DFT results

Within rev-vdW-DF2, monoclinic FeTaTe3 (#11) is found to have a DOS near EF (about ±0.4 eV) of 0.614 states/eV per atom, a spin polarization near EF of -8.45 % and a highest spin magnetic moment among all atomic sites of 2.119 μ_B.
Within DFT (r2SCAN), a random substitutional alloy of Ir0.254Cu0.746 (#225) is found to have a cell volume per atom of 12.3 Å^3/atom.
Within hybrid DFT (HSE06), Ag at an interstitial site in melt-quenched amorphous Hf0.1818Si0.1818N0.1818O0.4545 (remark: this method failed its lab check in oxides; a learned potential made the glass) is found to have a standard deviation of the thermodynamic transition level ε(+1/0) with respect to the VBM, over sites of 0.35 eV, a standard deviation of the thermodynamic transition level ε(0/-1) with respect to the VBM, over sites of 0.41 eV and a standard deviation of the thermodynamic transition level ε(+1/-1) with respect to the VBM, over sites of 0.34 eV.
CuNiF5 (Immm) was studied in r2SCAN+U, where its 3d orbital population per Cu atom (occupied states) equals 8.6, its VBM-referenced center of mass of the occupied Cu 3d partial DOS equals -5.13 eV, its 3d orbital population per Ni atom (occupied states) equals 8.1, its VBM-referenced center of mass of the occupied Ni 3d partial DOS equals -1.95 eV, its 2p orbital population per F atom (occupied states) equals 5.7 and its VBM-referenced center of mass of the occupied F 2p partial DOS equals -2.54 eV.
Within r2SCAN+rVV10, orthorhombic BiIn2Se4I (#62) (remark: without LO-TO splitting) is found to have a highest optical phonon frequency at Γ of 222 cm-1.
monolayer BiOI on Au(111) was studied in r2SCAN+rVV10 with HSE06 band edges (remark: this method failed a lab check: a barrier's change between two contacts, against spectra), where its hole injection barrier equals 2.29 eV.
Within DFT (r2SCAN), VCr2Ge (P42/mmc) is found to have a DOS at the Fermi level of 0.49 per eV per atom.
Within DFT (r2SCAN), cubic HoHO (#216) is found to have a one-dimensional rms displacement of Ho atoms at 0 K of 0.029 Å, a one-dimensional rms displacement of O atoms at 0 K of 0.054 Å and a one-dimensional rms displacement of H atoms at 0 K of 0.124 Å.
P on the Te site in zincblende ZnTe (growth conditions most conducive to defect formation) was studied in r2SCAN+rVV10 with HSE06 band edges, where its defect formation energy ΔHD,q (q = +1, EF = EV) equals 1.76 eV, its defect formation energy ΔHD,q (q = 0, EF = EV) equals 1.01 eV and its defect formation energy ΔHD,q (q = -1, EF = EV) equals 1.08 eV.
bismuthinite (Bi2S3) (Pnma) was studied in r2SCAN + spin-orbit coupling (remark: The undoped crystal's own electrons and holes change the coefficient by 10 μV/K or more up to 10¹⁸ per cm³ at 900 K, and the second set's often at heavier doping and lower temperature too. Those values hang on the gap, and on giving electrons and holes the same relaxation time. r2SCAN usually makes a gap too narrow), where its σ/τ (undoped, 600 K) equals 0.00012 ×10¹⁸ per Ω m s and its σ/τ (undoped, 900 K) equals 0.0083 ×10¹⁸ per Ω m s.
a-B10Co75Si15 was studied in DFT (r2SCAN) (remark: a learned potential made the glass; some cells are partly ordered; this method failed its lab check), where its lattice thermal conductivity at 300 K equals 0.90 W/m·K.
Within DFT (r2SCAN), the monoclinic Gd2Ti2O7(111) surface (#12) (O termination above GdO) is found to have a surface energy of 1.00 J/m^2.
tetragonal GaCrVO6 (#102) was studied in r2SCAN+U, where its ρ equals 5.13 g/cm^3.
A H vacancy in triclinic C6H5K2NaO7 (#2) (atomic position 2i: 0.28, 0.7, 0.89) was studied in r2SCAN+rVV10 with HSE06 band edges (remark: further charges may be stable), where its zero-phonon line energy E_ZPL for capture of a hole by the defect with charge -1 equals 3.41 eV, its reorganization energy for hole capture by the q = -1 defect equals 1.06 eV, its average phonon energy for hole capture in charge state -1 equals 106 meV, its classical barrier for nonradiative hole capture in charge state -1 equals 1.31 eV, its peak photon energy emitted if hole capture by the -1 charge state is radiative equals 2.35 eV and its emission linewidth at 300 K for hole capture by the -1 charge state equals 0.80 eV.
Within DFT (r2SCAN), the orthorhombic RhSi(101) surface (#62) (Si termination above Si and 2 Rh) is found to have a surface energy of 1.99 J/m^2.
Holes in orthorhombic TlBr2 (#52) was studied in HSE06 + spin-orbit coupling, where its 300 K Seebeck coefficient when doped to 1e+18 carriers per cubic centimeter equals 620 μV/K, its 300 K Seebeck coefficient when doped to 1e+19 carriers per cubic centimeter equals 423 μV/K, its 300 K Seebeck coefficient when doped to 1e+20 carriers per cubic centimeter equals 235 μV/K and its 300 K Seebeck coefficient when doped to 1e+21 carriers per cubic centimeter equals 85 μV/K.
Within MACE-MPA-0 (machine-learned potential), cubic Gd3ScC (#221) (at the lattice parameters of Gd3ScO) is found to have a wavenumber of the lowest-lying optical phonon at the Brillouin zone centre (negative if imaginary) of 79.93 cm-1.
A single Rb ↔ Ti site swap in hexagonal Rb2TiF6 (#186) (charge: 0) was studied in DFT (r2SCAN) (remark: ends as another defect, in which an exchanged atom lies far from the site that it was given), where its energy cost of swapping two nearby atoms equals 3.97 eV.
Within r2SCAN + spin-orbit coupling, CsKLiBi (R3m) is found to have a r2SCAN gap with SOC of 0.00 eV.
Within r2SCAN+rVV10, triclinic C20H23N3O6S2 (#1) is found to have a ρ of 1.51 g/cm^3.
Within DFT (r2SCAN), tetragonal BaRhSiN (#129) is found to have an average Bader volume of Ba of 24.9 Å3, an average Bader volume of Rh of 20.8 Å3, an average Bader volume of Si of 8.9 Å3 and an average Bader volume of N of 19.1 Å3.
Within DFT (r2SCAN), the orthorhombic Mn5Ir(001) surface (#65) (3 Mn termination above Mn2Ir) is found to have a work function φ of 4.22 eV.
ilmenite-type ZnTiO3 (R-3) was studied in hybrid DFT (HSE06), where its calculated energy gap equals 4.77 eV. In experiments on ZnTiO3 (R-3), the band gap is 3.1 eV.
Within hybrid DFT (HSE06), rhombohedral Ca2PbUS6 (#146) is found to have a calculated energy gap of 1.55 eV.
trigonal ordered MgSe0.5Te0.5 (#156) was studied in GW (G₀W₀@PBEsol), where its calculated energy gap equals 3.03 eV.
Within r2SCAN+rVV10, melt-quenched amorphous SnO2-ZnO-Al2O3 (37 mol% ZnO and 8.7 mol% Al2O3, balance SnO2) (remark: a learned potential made the glass; this method failed its lab check; its conductivities tend to be low) is found to have an Allen–Feldman κ at 600 K of 0.920 W/m·K.
Within DFT (r2SCAN), monoclinic Ca2CrN2 (#12) is found to have a resistivity × MFP, worst axis of 180 ×10⁻¹⁶ Ω m².
melt-quenched amorphous HfO2-WO3 (28 mol% WO3, balance HfO2) was studied in r2SCAN+rVV10 (remark: a learned potential made the glass; this method failed its lab check; its conductivities tend to be low), where its Allen–Feldman κ at 100 K equals 0.343 W/m·K, its Allen–Feldman κ at 150 K equals 0.463 W/m·K, its Allen–Feldman κ at 200 K equals 0.554 W/m·K, its Allen–Feldman κ at 250 K equals 0.621 W/m·K, its Allen–Feldman κ at 400 K equals 0.737 W/m·K and its Allen–Feldman κ at 500 K equals 0.774 W/m·K.
Within HSE06 + spin-orbit coupling, hexagonal LuPdAs (#189) is found to have an undoped Seebeck coefficient α at 300 K (scattering rate ∝ DOS) of 1 μV/K, an undoped Seebeck coefficient α at 600 K (scattering rate ∝ DOS) of 3 μV/K and an undoped Seebeck coefficient α at 900 K (scattering rate ∝ DOS) of 19 μV/K.
CsCeIn2Br6 (R3) was studied in r2SCAN+U, where its average Bader volume of Cs equals 40.3 Å3, its average Bader volume of Ce equals 21.6 Å3, its average Bader volume of In equals 33.5 Å3 and its average Bader volume of Br equals 43.9 Å3.
Within r2SCAN+rVV10, monoclinic OsICl6 (#12) is found to have an electron DOS effective mass of 2.9 m_0, a CB effective density of states at 300 K of 1.2e+20 cm⁻³, a splitting between the lowest CB and the next like-spin CB of 0.31 eV, a valence-band hole effective mass of 1.4 m_0, a density-of-states mass md* for holes of 1.4 m_0 and a Nv at 300 K of 4e+19 cm⁻³.
monoclinic Co3Rh2 (#12) was studied in DFT (r2SCAN), where its ⟨q_Bader⟩(Co) equals 0.27 e and its ⟨q_Bader⟩(Rh) equals -0.41 e.